DFT results

When Ni$_8$Pd$_4$Co (No. 12) is calculated with MACE-MPA-0 (machine-learned potential), the conventional cell volume (Z = 2) is 323.0 Å³. We ran TM on BiSrAsS$_6$ (No. 149) and found that its volume of the conventional unit cell (9 atoms) is 228.5 Å³. When He (No. 223) is calculated with SevenNet-l3i5+D3(BJ) (machine-learned potential), the unit cell volume is 234.7 Å³ and the number of atoms in the cell is 8. When EuSrS$_2$ (No. 123) is calculated with r²SCAN+rVV10, the unit cell volume (4 atoms) is 104.6 Å³ and the volume per atom is 26.16 Å³. We ran PBEsol on TaLi$_4$O$_5$ (No. 87) and found that its unit-cell volume is 178.4 Å³ and its number of formula units Z is 2. When W$_3$Ta$_5$ (No. 229) is calculated with BLYP, the cell volume V is 285.9 Å³ and the number of atoms in the cell is 16. When Mo$_4$NbTi (No. 164) is calculated with PBEsol, the conventional cell volume is 93.52 Å³, the number of formula units Z is 1 and the volume per atom is 15.59 Å³. We ran PET-OMat-S (machine-learned potential) on Ga$_2$BNAs$_2$ (No. 8) and found that its unit cell volume (12 atoms) is 194.1 Å³. We ran r²SCAN+rVV10 on RbCaZnCl5 (C2/c) and found that its unit-cell volume (32 atoms) is 931.2 Å³. We ran TM on Zr2Ge (P4/nmm) and found that its unit cell volume (Z = 2) is 118.6 Å³. When Mg4SnC2Sb (P-6m2) is calculated with HSE12s, the conventional cell volume (Z = 1) is 144.1 Å³. We ran GFN1-xTB (tight binding) on Ge$_2$Si$_3$ (No. 160) and found that its cell volume V (hexagonal axes) is 684.7 Å³ and its number of formula units Z is 6. When cubic GaSb is calculated with optB88-vdW, the unit-cell volume is 238.7 Å³ and the number of atoms in the cell is 8. We ran r2SCAN on In4GaYN6 (P3) and found that its volume of the unit cell (Z = 1) is 182.4 Å³. When SrBa$_4$O$_5$ (No. 87) is calculated with PET-MAD-S 1.6 (machine-learned potential), the unit cell volume is 408.8 Å³ and the number of atoms in the cell is 20. When In$_5$CuSr (No. 100) is calculated with r2SCAN, the conventional cell volume is 1062 Å³ and the number of atoms in the cell is 42. When Al$_2$In$_4$NAs$_5$ (No. 6) is calculated with HSE06, the volume of the conventional unit cell (Z = 1) is 288.4 Å³. When ZnMgSi$_2$N$_4$ (No. 82) is calculated with PET-OMat-S+D3(BJ) (machine-learned potential), the unit cell volume (16 atoms) is 166.5 Å³ and the volume per atom is 10.41 Å³. We ran r2SCAN on Ta$_3$Sr$_2$RbO$_{10}$ (No. 123) and found that its volume of the conventional unit cell (Z = 1) is 235.8 Å³. We ran SevenNet-0+D3(BJ) (machine-learned potential) on CdAsO$_2$Cl (No. 11) and found that its volume of the unit cell (Z = 2) is 170.5 Å³. When NbBiBa$_2$N$_2$ (No. 11) is calculated with r²SCAN+rVV10, the cell volume is 317.6 Å³ and the number of atoms in the cell is 12. We ran PBEsol on B2 CoTi and found that its cell volume V (2 atoms) is 25.49 Å³. When GaAgCa$_2$N (No. 11) is calculated with PBEsol, the cell volume (10 atoms) is 191.0 Å³. We ran r2SCAN on CsFeTiO4 (Cc) and found that its conventional cell volume (Z = 4) is 532.0 Å³. When SrNd$_3$N (No. 221) is calculated with LDA+U, the unit cell volume (5 atoms) is 130.7 Å³. We ran r2SCAN on AgSe$_3$ (No. 139) and found that its unit-cell volume (8 atoms) is 169.8 Å³. We ran vdW-DF2 on Zr$_2$CO (No. 99) and found that its unit cell volume is 161.1 Å³, its number of formula units Z is 3 and its volume per atom is 13.43 Å³. When HfZr3Ti2Ni2 (I4mm) is calculated with r2SCAN, the conventional cell volume is 287.7 Å³, the number of atoms in the cell is 16 and the volume per atom is 17.98 Å³. We ran r2SCAN on CdK$_2$F$_4$ (No. 55) and found that its unit-cell volume is 240.8 Å³, its number of atoms in the cell is 14 and its volume per atom is 17.20 Å³. We ran r2SCAN on Rh7In3 (C2/m) and found that its unit-cell volume is 308.4 Å³, its number of formula units Z is 2 and its volume per atom is 15.42 Å³. When Al$_4$Ni$_2$Mn (No. 166) is calculated with r2SCAN (remark: doubtful), the cell volume V (hexagonal axes) is 283.8 Å³ and the number of atoms in the cell is 21. When AlB2-type PuB$_2$ (No. 191) is calculated with PBE, the unit cell volume (Z = 1) is 34.08 Å³.